| compound | symmetry | case | theory | remark | result | measured |
|---|---|---|---|---|---|---|
| La₂MgPt₄Si₃ | P-4m2, #115 | - | DFT-r2SCAN | - | ΔE_hull 14 meV/atom; E_coh 5.77 eV atom⁻¹; density of states at the Fermi level 0.40 per eV per atom; bare Sommerfeld coefficient 9.5 mJ/(mol K²); density ρ 10.3 g/cm3; formation energy with SOC -1.121 eV atom⁻¹ | - |
| CHfSnTi | P-6m2, #187 | - | DFT-r2SCAN | - | ΔE_hull 21 meV/atom; E_coh 6.28 eV atom⁻¹; density of states at the Fermi level 0.41 per eV per atom; bare Sommerfeld coefficient 3.88 mJ/(mol K²); density ρ 9.19 g/cm3; formation energy with SOC -0.796 eV atom⁻¹ | - |
| AuGe₂LaNi | P4/nmm, #129 | - | DFT-r2SCAN | - | ΔE_hull 0.0 meV/atom; E_coh 4.68 eV atom⁻¹; density of states at the Fermi level 0.36 per eV per atom; bare Sommerfeld coefficient 4.25 mJ/(mol K²); density ρ 9.57 g/cm3; formation energy with SOC -0.732 eV atom⁻¹ | - |
| Ca₆Mg₂Rh | Fm-3m, #225 | - | DFT-r2SCAN | - | ΔE_hull 72 meV/atom; E_coh 2.49 eV atom⁻¹; density of states at the Fermi level 0.72 per eV per atom; bare Sommerfeld coefficient 15.30 mJ/(mol K²); density ρ 2.06 g/cm3 | - |
| GaPdV₆ | Pm-3, #200 | - | DFT-r2SCAN | - | ΔE_hull 21 meV/atom; E_coh 4.57 eV atom⁻¹; density of states at the Fermi level 1.02 per eV per atom; bare Sommerfeld coefficient 19.28 mJ/(mol K²); density ρ 7.26 g/cm3 | - |
| CuNiP₂Sr₂ | P-6m2, #187 | - | DFT-r2SCAN | - | ΔE_hull 30 meV/atom; E_coh 4.10 eV atom⁻¹; density of states at the Fermi level 0.30 per eV per atom; bare Sommerfeld coefficient 4.26 mJ/(mol K²); density ρ 4.91 g/cm3 | - |
| Ca2LuRuO6 | P21/c | - | DFT-r2SCAN | - | phonon contribution to the entropy (T = 50 K) 11 J/(mol K); phonon contribution to the entropy (T = 100 K) 49 J/(mol K); phonon contribution to the entropy (T = 200 K) 134 J/(mol K); phonon contribution to the entropy (T = 298 K) 206 J/(mol K); phonon contribution to the entropy (T = 600 K) 359 J/(mol K); phonon contribution to the entropy (T = 1000 K) 482 J/(mol K) | - |
| Au3SbS3 | R3c | - | DFT-r2SCAN | - | phonon contribution to the entropy (T = 50 K) 65.1 J/(mol K); phonon contribution to the entropy (T = 100 K) 129.5 J/(mol K); phonon contribution to the entropy (T = 200 K) 220.5 J/(mol K); phonon contribution to the entropy (T = 298 K) 282.8 J/(mol K); phonon contribution to the entropy (T = 600 K) 399.7 J/(mol K); phonon contribution to the entropy (T = 1000 K) 487.9 J/(mol K) | - |
| Ti2Sn | I4/mmm | +2.4% shear strain between [001] and [100] | PBEsol+DMFT | - | electronic specific heat coefficient 9.927 mJ/(mol K²) | - |
| Au₄Ba₅ | P2₁/c, #14 | - | DFT-r2SCAN | - | ΔE_hull 2 meV/atom; E_coh 3.37 eV atom⁻¹; density of states at the Fermi level 0.68 per eV per atom; bare Sommerfeld coefficient 14.49 mJ/(mol K²); density ρ 7.54 g/cm3; formation energy with SOC -0.712 eV atom⁻¹ | - |
| HfInMgZr | P4/nmm, #129 | - | DFT-r2SCAN | - | ΔE_hull 92 meV/atom; E_coh 4.19 eV atom⁻¹; density of states at the Fermi level 0.67 per eV per atom; bare Sommerfeld coefficient 6.28 mJ/(mol K²); density ρ 7.72 g/cm3; formation energy with SOC -0.153 eV atom⁻¹ | - |
| B₄Co₂Mn | Immm, #71 | - | r²SCAN, quasi-harmonic to first order, at constant pressure, with the electrons' part, if any | - | r2SCAN-calculated heat capacity Cp at 300 K 123.9 J/(mol K) | - |
| Cu₃O₆Sc | Cmmm, #65 | - | PBEsol+DMFT | - | electronic specific heat coefficient 26.82 mJ/(mol K²) | - |
| Nb (columbium) | Fddd, #70 | - | PBEsol+DMFT | - | electronic specific heat coefficient 2.923 mJ/(mol K²) | Nb (bcc, Im-3m): Sommerfeld coefficient = 7.79 mJ/(mol K²) |
| Nb₃Te₂ | I4/mmm, #139 | - | a learned potential, harmonic, at constant volume, without any electrons' part, on a structure that the potential relaxed and DFT didn't | - | harmonic heat capacity at 298 K by a learned potential 119.0 J/(mol K) | - |
| BiCZr₂ | R-3m, #166 | - | DFT-r2SCAN | - | ΔE_hull 48 meV/atom; E_coh 6.03 eV atom⁻¹; density of states at the Fermi level 0.49 per eV per atom; bare Sommerfeld coefficient 4.64 mJ/(mol K²); density ρ 8.80 g/cm3; formation energy with SOC -0.699 eV atom⁻¹ | - |
| Ta5Te2 | I4/mmm | - | r²SCAN+rVV10 | - | ΔE_hull 0.0 meV/atom; E_coh 6.90 eV atom⁻¹; density of states at the Fermi level 0.55 per eV per atom; bare Sommerfeld coefficient 9.10 mJ/(mol K²); density ρ 13.01 g/cm3; formation energy with SOC -0.226 eV atom⁻¹ | - |
| Fe₄Ti₁₁Zn₉ | Cmmm, #65 | - | DFT-r2SCAN | - | ΔE_hull 48 meV/atom; E_coh 3.69 eV atom⁻¹; density of states at the Fermi level 0.59 per eV per atom; bare Sommerfeld coefficient 33.6 mJ/(mol K²); density ρ 6.28 g/cm3 | - |
| AlInPSb | P-4m2, #115 | - | DFT-r2SCAN | - | lowest optical phonon frequency at Γ (imaginary shown as negative) 49.74 cm-1; directionally averaged linear coefficient of thermal expansion (CTE) at 300 K 4.964 ppm/°C; mean Gruneisen parameter ⟨γ⟩ (300 K) 0.662; constant-pressure heat capacity at 300 K 91.12 J/(mol K); entropy at 298.15 K 128.48 J/(mol K) | - |
| LuAlO3 | Pnma | - | r²SCAN, harmonic | - | upper bound over lower bound of the lowest forbidden phonon frequency range (DFT-r2SCAN, 1 if there is none) 1.2; E_ZPE (r2SCAN) 74.8 meV/atom; r²SCAN-calculated S_vib at 298 K 82.0 J/(mol K) | - |
| GeSi₅ | P2/m, #10 | - | DFT-r2SCAN | - | lowest optical phonon frequency at Γ (imaginary shown as negative) 97.06 cm-1; directionally averaged linear coefficient of thermal expansion (CTE) at 300 K 3.054 ppm/°C; mean Gruneisen parameter ⟨γ⟩ (300 K) 0.520; constant-pressure heat capacity at 300 K 121.92 J/(mol K); entropy at 298.15 K 125.16 J/(mol K) | - |
| CoRu₂Y₂ | Immm, #71 | - | PBEsol+DMFT | - | electronic specific heat coefficient 52.65 mJ/(mol K²) | - |
| Ge₂SiSr₂ | C2/m, #12 | - | r²SCAN, harmonic | - | upper bound over lower bound of the lowest forbidden phonon frequency range (DFT-r2SCAN, 1 if there is none) 1.08; E_ZPE (r2SCAN) 28.0 meV/atom; r²SCAN-calculated S_vib at 298 K 186.5 J/(mol K) | - |
| Ir3Si | I4/mcm | - | DFT-PBEsol | - | lowest optical phonon frequency at Γ (imaginary shown as negative) 57.92 cm-1; directionally averaged linear coefficient of thermal expansion (CTE) at 300 K 6.618 ppm/°C; mean Gruneisen parameter ⟨γ⟩ (300 K) 2.330; constant-pressure heat capacity at 300 K 94.80 J/(mol K); entropy at 298.15 K 126.40 J/(mol K) | - |
| W2RhCo | I4/mmm | - | PBEsol+DMFT | - | electronic specific heat coefficient 5.360 mJ/(mol K²) | - |
| C₄HfSi₂V | P3m1, #156 | - | PBEsol+DMFT | - | electronic specific heat coefficient 4.968 mJ/(mol K²) | - |
| MoS₂ (moly disulfide) | R-3m, #166 | - | PBEsol+DMFT | - | electronic specific heat coefficient 3.312 mJ/(mol K²) | - |
| B₂O₃–Al₂O₃ glass (60 mol% B₂O₃, 40 mol% Al₂O₃) | - | - | r²SCAN+rVV10 | a learned potential made the glass | vibrational entropy S_vib at 300 K 1.56 k_B per atom; zero-point vibrational energy (ZPVE) 115 meV/atom | - |
| Ca₂CuIn₆Sn₂ | P4/mmm, #123 | - | DFT-r2SCAN | - | ΔE_hull 37 meV/atom; E_coh 2.94 eV atom⁻¹; density of states at the Fermi level 0.47 per eV per atom; bare Sommerfeld coefficient 12.1 mJ/(mol K²); density ρ 6.54 g/cm3; formation energy with SOC -0.310 eV atom⁻¹ | - |
| B₃InO₆ | C2, #5 | - | r²SCAN, harmonic, at constant volume | - | lattice specific heat at 298 K in the harmonic approximation (r2SCAN) 138 J/(mol K) | - |
| Mn₃RhTi₄ | Pmmm, #47 | - | DFT-r2SCAN | - | ΔE_hull 17 meV/atom; E_coh 4.57 eV atom⁻¹; density of states at the Fermi level 0.59 per eV per atom; bare Sommerfeld coefficient 11.20 mJ/(mol K²); density ρ 6.95 g/cm3 | - |
| SbSiTe3 | R-3 | - | r²SCAN+rVV10, harmonic, at constant volume | - | lattice specific heat at 298 K in the harmonic approximation (r2SCAN) 118.0 J/(mol K) | - |